- clinopyroxene MgGeO3: rigid-ion Morse (force field) unit cell volume 464.3 Å³, number of formula units Z 8, volume per atom 11.61 Å³
- InAl4P3As2 (space group R3m): PET-OMAD-S+D3(BJ) (machine-learned potential) unit cell volume (hexagonal axes, 30 atoms) 652.7 Å³
- PbCrSe2 (space group Cmcm): DFT (r2SCAN) unit cell volume (Z = 4) 420.8 Å³, volume per atom 26.30 Å³
- Sr3Co2Au6Sn3 (space group C2/m): DFT-PBE unit cell volume (Z = 2) 656.0 Å³
- InVO4 (space group Cmcm): SCAN+rVV10 unit cell volume (Z = 4) 320.6 Å³, volume per atom 13.36 Å³
- delta1-MoN: PET-OMAD-S (machine-learned potential) unit cell volume (Z = 1) 19.79 Å³
- GdLuAl2O6 (space group Pmn21): DFT (r2SCAN) unit cell volume (20 atoms) 203.2 Å³, volume per atom 10.16 Å³
- Ti4Ta4SiGe3 (space group Amm2): HSE03 unit cell volume 404.3 Å³, number of atoms in the cell 24, volume per atom 16.85 Å³
- HfGe3O8 (space group Immm): DFT-PBE unit cell volume 254.4 Å³, number of formula units Z 2
- Mg6Tl2N (space group Fm-3m): DFT (r2SCAN) unit cell volume (36 atoms) 692.1 Å³
- Mg2Cd2STe3 (space group Pmm2): DFT-PBEsol unit cell volume 247.4 Å³, number of formula units Z 1, volume per atom 30.92 Å³
- Zr2Sb (space group I4/mmm): hybrid DFT (HSE06) unit cell volume 268.6 Å³, number of atoms in the cell 12